WNiSe4 in P2/c
functional: DFT-r2SCAN
volume: 19.2 Å^3/atom

Pd3CdMgSi in R3m
functional: DFT-HSE06
remark: doubtful: the cell and its end members may not have kept one structure
excess enthalpy over a mechanical mixture of R-3m Mg2Pd3Si and R-3m Cd2Pd3Si: -10.92 meV per atom